Simulation summary

When B4 MgSe is calculated with DFT-r2SCAN (remark: without LO-TO splitting), the highest optical phonon frequency at Γ is 296 cm-1. When O<sub>11</sub>P<sub>4</sub>Zn (space group P2<sub>1</sub>/c) is calculated with DFT-r2SCAN (remark: without LO-TO splitting), the highest optical phonon frequency at Γ is 1345 cm-1.